Q: What does r²SCAN+rVV10 give for Ge₃SbSe₆ in P2₁/m, no. 11?
A: The formation energy is -0.17 eV per atom.